Calculated properties

Calculations on cubic Laves phase PuNi₂ with MACE-MPA-0 (machine-learned potential) yield a cell volume V of 362.8 Å³, a number of formula units Z of 8 and a volume per atom of 15.12 Å³. Calculations on wurtzite-derived Zn2SbN3 (Cmc21) with r2SCAN+rVV10 yield a unit cell volume (24 atoms) of 307.0 Å³. With PET-OMat-S (machine-learned potential), we obtain for SrGaSiH (P3m1) a volume of the unit cell of 75.83 Å³ and a number of atoms in the cell of 4. Calculations on TlBi (P2₁/m) with r2SCAN+rVV10 yield a unit cell volume of 123.9 Å³ and a number of atoms in the cell of 4. With PET-OMat-S (machine-learned potential), we obtain for CsVMo₂O₈ (P3̄m1) a volume of the conventional unit cell of 241.4 Å³, a number of atoms in the cell of 12 and a volume per atom of 20.12 Å³. Calculations on Hf2InC MAX phase (P63/mmc) with DFT (LDA) yield a conventional cell volume of 134.5 Å³ and a number of formula units Z of 2. With DFT-r2SCAN, we obtain for monoclinic Zn₃(BO₃)₂ a volume of the unit cell of 939.8 Å³ and a number of atoms in the cell of 88. With r2SCAN+rVV10, we obtain for MnNH (P4/nmm) a unit-cell volume (Z = 2) of 59.58 Å³. Calculations on MgOsSe₄ (Pna2₁) with DFT-r2SCAN yield a cell volume V of 478.8 Å³ and a number of formula units Z of 4. Calculations on orthorhombic ZnGeN2 (Pna21) with PET-OMAD-S (machine-learned potential) yield a unit cell volume (Z = 4) of 181.1 Å³ and a volume per atom of 11.32 Å³. With DFT-HSE06, we obtain for BaMg₃Se₄ (P6₃/mmc) a unit cell volume (Z = 2) of 379.3 Å³. With r2SCAN+SOC, we obtain for ordered Mg₀.₄Cd₀.₆S (R3̄m) a unit-cell volume (hexagonal axes) of 577.4 Å³ and a number of atoms in the cell of 30. With r2SCAN+rVV10, we obtain for Sc2B3C (Pmm2) a unit cell volume (Z = 1) of 56.46 Å³ and a volume per atom of 9.410 Å³. Calculations on Rb₂Cu₃Br₈ (P1̄) with r2SCAN+rVV10 yield a cell volume V (Z = 1) of 386.4 Å³ and a volume per atom of 29.72 Å³. Calculations on NiSn₂ (P3̄m1) with DFT-PBE yield a conventional cell volume of 65.03 Å³ and a number of atoms in the cell of 3. Calculations on Pd2PtSn4 (C2/m) with DFT-PBEsol yield a conventional cell volume (Z = 2) of 292.0 Å³. With r2SCAN+rVV10, we obtain for K₄CdAsP (R3m) a conventional cell volume (hexagonal axes, Z = 3) of 765.9 Å³. With DFT-r2SCAN, we obtain for W3Ag (Immm) a unit cell volume (Z = 2) of 129.9 Å³ and a volume per atom of 16.23 Å³. With PET-OMAD-S (machine-learned potential), we obtain for ordered Cd₀.₂₅Zn₀.₂₅Hg₀.₅Se₀.₇₅Te₀.₂₅ (Cm) a unit cell volume of 452.6 Å³ and a number of atoms in the cell of 16. With Stillinger-Weber (force field), we obtain for HgZn₂SeTe₂ (P3m1) a unit-cell volume (6 atoms) of 169.7 Å³. Calculations on AuBiSn2O6 (Pmm2) with DFT-PBEsol yield a conventional cell volume (Z = 1) of 143.7 Å³ and a volume per atom of 14.37 Å³. With r2SCAN+rVV10, we obtain for CuMoTe2S6 (P-1) a cell volume (80 atoms) of 1863 Å³. Calculations on Mg₂NiAg (Fm3̄m) with DFT-r2SCAN yield a unit cell volume (Z = 4) of 253.6 Å³ and a volume per atom of 15.85 Å³. With r2SCAN+U, we obtain for NiFe₄Ti₃O₁₂ (P1) a cell volume V (Z = 1) of 207.2 Å³.